DFT results

With r²SCAN with spin–orbit coupling, we obtain for electrons in O5Ta2 (Pbam) a Seebeck coefficient at 600 K (doping 1e+18 per cm³) of -618 μV/K, a Seebeck coefficient at 600 K (doping 1e+19 per cm³) of -421 μV/K, a Seebeck coefficient at 600 K (doping 1e+20 per cm³) of -234 μV/K and a Seebeck coefficient at 600 K (doping 1e+21 per cm³) of -96 μV/K.

With DFT-PBEsol, we obtain for Al3AsN2 (I-4m2) (biaxially strained by -0.75% in the (001) plane) a density of states within about 0.2 eV of the Fermi level of 0.145 states/eV per atom, an energy relative to the unstrained cell of 0.161 meV/atom and a mean in-plane stress, positive in tension of -0.235 GPa.

Calculations on GaMnRh(01-11) surface (P3m1) with DFT-r2SCAN yield a surface energy of 1.62 J/m².

With rVV10, we obtain for BrISn (Pnma) (biaxially strained by +1% in the (001) plane) a volume of 35.0 Å³ per atom.